Cs4UO5 in I4/m, tetragonal
functional: r²SCAN shifted to the HSE06 gap
refractive index at long wavelengths: 1.84
electronic permittivity: 3.39
refractive index at 589 nm: 1.88
birefringence at long wavelengths: 0.029
birefringence at 589 nm: 0.018
Abbe number: 30

ordered La4ScSbSe0.5S1.5 in C2/m, monoclinic
functional: DFT-HSE06
formation energy: -1.27 eV per atom

NiRh4Ir4 in I4/mmm, tetragonal
functional: r²SCAN + SOC
orbital moments (spins along c, Rh): 0.005 μB

Y6BiO12 in R-3, rhombohedral
functional: HISS
volume: 13.7 Å³ per atom

La4GeAsSe2 in Imma, Imma order with 62% unlike pairs
functional: DFT-r2SCAN
volume: 29.5 Å³ per atom

Sc4Ag2MgAl in R-3m, rhombohedral
functional: PET-OMat-S (machine-learned potential)
formation energy: -0.24 eV per atom

Fe2Ru9Cu in P4/mmm, +0.75% biaxial strain in the (001) plane
functional: DFT-PBEsol
density of states within about 0.4 eV of the Fermi level: 1.178 states/eV per atom
spin polarisation near the Fermi level: -4.32 %
largest spin moment on one atom: 1.095 μB
energy relative to the unstrained cell: 1.805 meV/atom
mean in-plane stress, positive in tension: 3.034 GPa

ScFeCoB2 in I-4m2
functional: DFT-r2SCAN
field gradient Vzz (Co): 2.13 ×10²¹ V/m²
field gradient's asymmetry (Co): 0.00
quadrupole coupling size (Co): 21.6 MHz
highest NQR line (Co): 4.63 MHz
field gradient Vzz (B): 0.19 ×10²¹ V/m²
field gradient's asymmetry (B): 0.94

Sc2GeS4 in R-3m
functional: optB86b-vdW
remark: doubtful: it includes the strain energy of another functional's geometry
formation energy: -0.91 eV per atom

La2CuScS5 in Pnma, orthorhombic
functional: DFT-r2SCAN
electrons per atom (filled shells, S 3p): 4.8
band centre from the valence band top (filled shells, S 3p): -2.91 eV

AgSeO4 in Pnma, orthorhombic
functional: DFT-HSE06
theoretical least direct gap: 2.14 eV

PbSb2O6-type CaSb2O6 in P-31m, trigonal, carriers: electrons
functional: PBEsol, with HSE06's band energies
acoustic phonons' share of the electrons' resistance, to the nearest 5%: 0.00 %
electrons' density-of-states mass on HSE06's bands: 0.41 mₑ

Sr2CuF6 in Cmce, orthorhombic
functional: DFT-r2SCAN
rms displacement along one axis at 0 K (Sr): 0.040 Å
rms displacement along one axis at 0 K (Cu): 0.044 Å
rms displacement along one axis at 0 K (F): 0.068 Å

In2SnO5 in Pnma, orthorhombic
functional: DFT-r2SCAN
mean phonon frequency (In): 152 cm-1
mean phonon frequency (Sn): 222 cm-1
mean phonon frequency (O): 429 cm-1

ScHf2AgN in P4/mmm, tetragonal
functional: DFT-r2SCAN
permittivity at 633 nm (ε1): 6.5
permittivity at 633 nm (ε2): 18

Li3GaSiO5 in Pna2_1, orthorhombic, at 600 K
functional: DFT-r2SCAN
lattice thermal conductivity (a): 5.0 W/(m K)
lattice thermal conductivity (b): 3.9 W/(m K)
lattice thermal conductivity (c): 6.9 W/(m K)